Formula	Symmetry	System	Method	Electronic specific-heat coefficient γ [mJ/(mol K²)]
tetragonal GaNi2Pd	P4/mmm	-	PBEsol+DMFT	25.736
tetragonal NiPdSrSb2 (100)	P4/nmm	4.5 Å thick	PBEsol+DMFT	10.825